CoDy₅Sb₂ in Pnma, #62 by r²SCAN+rVV10 => Dy-5d N(E_F) per eV per Dy atom 0.49, Co-3d N(E_F) per eV per Co atom 0.25, Sb-5s N(E_F) per eV per Sb atom 0.004, Sb-5p N(E_F) per eV per Sb atom 0.058
triclinic Mg₂B₂O₅ by r2SCAN => formation energy relative to the convex hull 0.0 meV/atom, cohesive energy 6.18 eV atom⁻¹, D_calc 2.92 g/cm³; vs measured: density = 2.92 g/cm³ (triclinic)
TiZr₂HfO₈ in Pm, #6, (001) biaxial strain, ε = +3% by PBEsol => lowest zone-center optical phonon frequency (negative if imaginary) -156.3 cm-1, orientationally averaged electronic relative permittivity ε_r,∞ 3.414, long-wavelength refractive index n_∞ averaged over polarisation directions 1.848
NiGeO₃ in R3̄, #148 by HSE06 => calculated smallest direct gap 4.86 eV
FeNa₄O₃ in Cc, #9 by r²SCAN+U => m_n* at 7° to the bc-plane normal 0.57 m0, m_e* along b 0.64 m0, electron effective mass at 7° from the c axis 0.75 m0
Ru7Rh2Ni in P3m1, Pt substituting for Rh (next to 6 Rh and 6 Ru), 16.7% Pt by r2SCAN => cell length a 2.698 Å, cell length c 21.18 Å, average distance from the dopant site to its 12 nearest neighbors 2.704 Å, ΔV/V (per-atom volumes) 0.354 %
Nb₂SiTe₄ in P2₁/c, #14, point defect F_Te, 4e (0.38, 0.52, 0.62) by r²SCAN+rVV10 with HSE06 band edges => acceptor ionization energy (0/−) 0.27 eV, (0/−) level's depth below the conduction band minimum 0.10 eV
NbV2 in P63/mmc by r2SCAN => reflectivity at 450 nm 61 %, reflectivity at 550 nm 65 %, reflectivity at 633 nm 63 %, reflectivity at 650 nm 63 %
GaZn₂Au₈ in C2/m, #12 by r2SCAN => bulk modulus B 122 GPa
AlFeNb in Cmcm, #63 by BEEF-vdW => ΔE_f -0.32 eV atom⁻¹
delafossite CuYO₂ in R3̄m, #166 by derived from the RPA on formation and cohesion (on r²SCAN's orbitals) => E_form(RPA) normalised by the number of O atoms -5.31 eV
Nb₅Cr₃Se₂₀ in Pm, #6 by r²SCAN+rVV10 => mean Cr Bader volume 10.4 Å^3, mean Nb Bader volume 13.1 Å^3, mean Se Bader volume 26.0 Å^3